Computed values

cesium lutetium zinc fluoride (CsLuZnF6) (P312) | r²SCAN | unit-cell volume (9 atoms): 177.4 Å³
indium tin molybdenum sulfide (In2SnMoS2) (R-3m) | r2SCAN+rVV10 | unit cell volume (hexagonal axes, 36 atoms): 797.8 Å³
W | LAK | cell volume (2 atoms): 32.99 Å³ | volume per atom: 16.49 Å³
In3AlSbAs3 (Pmm2) | LDA | unit cell volume: 221.5 Å³ | number of atoms in the cell: 8
Al6PAs2Sb3 (P3m1) | r²SCAN | volume of the unit cell (12 atoms): 307.7 Å³
CsKCa2F6 (P4/mmm) | r2SCAN0 | unit-cell volume: 176.5 Å³ | number of formula units Z: 1
MnFe2Ni (Pmmm) | MEAM (force field) | unit cell volume (Z = 1): 47.27 Å³ | volume per atom: 11.82 Å³
Tl2TeO3 (Pban) | r²SCAN | unit cell volume (48 atoms): 1029 Å³
magnesium cadmium mercury telluride (MgCdHgTe3) (P3m1) | PET-MAD-S 1.6 (machine-learned potential) | unit cell volume (Z = 1): 208.9 Å³
copper molybdenum fluoride (CuMoF6) (R-3) | MACE-MPA-0 (machine-learned potential) | unit cell volume (hexagonal axes, Z = 3): 362.0 Å³
N-phase NaNbO3 | PBE+D3(BJ)-ATM | conventional cell volume (hexagonal axes): 362.0 Å³ | number of atoms in the cell: 30
yttrium aluminum oxide (YAlO3) (R32) | r²SCAN | conventional cell volume (hexagonal axes, 30 atoms): 341.1 Å³
calcium aluminum oxide (CaAl2O4) (P21/c) | SCAN | conventional cell volume: 693.3 Å³ | number of atoms in the cell: 56 | volume per atom: 12.38 Å³
Sr3Pd2Bi3 intermetallic (Cmcm) | r2SCAN+rVV10 | unit-cell volume (Z = 4): 912.3 Å³ | volume per atom: 28.51 Å³
Mg2SnSiAs4 (I-4) | HSE | unit-cell volume: 408.0 Å³ | number of atoms in the cell: 16
scandium platinum arsenide (ScPtAs) (F-43m) | r²SCAN | volume of the conventional unit cell (Z = 4): 230.5 Å³